| compound | symmetry | case | functional | result |
|---|---|---|---|---|
| DyMnSn₂ | Pbam | - | r²SCAN | energy above hull 0.0 meV/atom; states at Fermi level 0.48 per eV per atom; unenhanced Sommerfeld coefficient 4.48 mJ/(mol K²); density 8.22 g/cm³; net moment without 4f moments 3.74 μB per formula unit; formation energy with spin-orbit coupling -0.495 eV/atom |
| Co₅P₂Y₂ | P4/mmm | - | PBEsol+DMFT | electronic heat capacity coefficient γ 26.433 mJ/(mol K²) |
| Mn₅O₈ | C2/m | - | r2SCAN+U | vibrational entropy (50 K) 8 J/(mol K); vibrational entropy (100 K) 38 J/(mol K); vibrational entropy (200 K) 121 J/(mol K); vibrational entropy (298 K) 204 J/(mol K); vibrational entropy (600 K) 394 J/(mol K); vibrational entropy (1000 K) 550 J/(mol K) |
| PbCN2 | Pnma | - | r2SCAN+rVV10 | isochoric heat capacity (50 K) 24.8 J/(mol K); isochoric heat capacity (100 K) 44.0 J/(mol K); isochoric heat capacity (200 K) 62.0 J/(mol K); isochoric heat capacity (298 K) 71.2 J/(mol K); isochoric heat capacity (600 K) 84.8 J/(mol K); isochoric heat capacity (1000 K) 92.0 J/(mol K) |
| Cr2Rh8Zn | C2/m | - | r²SCAN | energy above hull 61 meV/atom; cohesive energy 4.86 eV/atom; states at Fermi level 0.94 per eV per atom; unenhanced Sommerfeld coefficient 24.3 mJ/(mol K²); density 11.03 g/cm³ |
| PoZr | P6₃/mmc | - | r²SCAN | energy above hull 212 meV/atom; cohesive energy 4.44 eV/atom; states at Fermi level 0.33 per eV per atom; unenhanced Sommerfeld coefficient 1.58 mJ/(mol K²); density 9.53 g/cm³; formation energy with spin-orbit coupling -0.389 eV/atom |
| Pt₅RhW₂ | Amm2 | - | r²SCAN | energy above hull 65 meV/atom; cohesive energy 6.46 eV/atom; states at Fermi level 0.34 per eV per atom; unenhanced Sommerfeld coefficient 6.48 mJ/(mol K²); density 19.91 g/cm³; formation energy with spin-orbit coupling -0.223 eV/atom |
| Ge₂La₅P₂ | Cmce | - | r2SCAN+rVV10 | energy above hull 51 meV/atom; cohesive energy 5.31 eV/atom; states at Fermi level 0.80 per eV per atom; unenhanced Sommerfeld coefficient 17.01 mJ/(mol K²); density 6.15 g/cm³ |
| YNi2In2 | P4/nmm | - | r²SCAN | energy above hull 129 meV/atom; cohesive energy 3.97 eV/atom; states at Fermi level 0.69 per eV per atom; unenhanced Sommerfeld coefficient 8.10 mJ/(mol K²); density 7.51 g/cm³ |
| L12 Rh₃Sc | - | - | PBEsol+DMFT | electronic heat capacity coefficient γ 9.512 mJ/(mol K²) |
| Co₂Ni₃Pt₅ | C2/m | (001) plane strained biaxially by +0.8% | PBEsol+DMFT | electronic heat capacity coefficient γ 115.2 mJ/(mol K²) |
| As₁₂CaFe₄ skutterudite | - | - | PBEsol, harmonic | ratio of the lowest phonon gap's upper edge to its lower (1 if there is no gap) by PBEsol 1; zero-point energy by PBEsol 35.5 meV per atom; vibrational entropy at 298 K by PBEsol 503 J/(mol K) |